rock-salt chromium(III) nitride / r²SCAN+rVV10 / conventional cell volume (8 atoms): 70.56 Å³ / volume per atom: 8.820 Å³
VPd2Pt (No. 123) / r²SCAN / conventional cell volume (Z = 1): 58.43 Å³
tantalum monoarsenide (No. 71) / SevenNet-l3i5 (machine-learned potential) / conventional cell volume: 141.8 Å³ / number of formula units Z: 4
B7NAs6 (No. 119) / GFN1-xTB (tight binding) / conventional cell volume: 337.2 Å³ / number of atoms in the cell: 28
Co3Ni5 (No. 65) / r²SCAN / conventional cell volume (16 atoms): 169.9 Å³ / volume per atom: 10.62 Å³
ordered W0.5Mo0.5Te2 (No. 187) / rev-vdW-DF2 / conventional cell volume (6 atoms): 152.5 Å³
Zr3MoN4 (No. 221) / r²SCAN / conventional cell volume (8 atoms): 93.36 Å³
Na2InGaSe4 (No. 38) / LAK / conventional cell volume: 465.0 Å³ / number of formula units Z: 2